Crystal  Functional  Remark  Work of separation (WoS) [J/m^2]  Work of adhesion (limited to the metal's work of cohesion) [J/m^2]  Wetting angle [degrees]
Na(110) on SiC(110) (zinc blende structure)  r²SCAN+rVV10  this method failed its lab check  1.23  0.53  0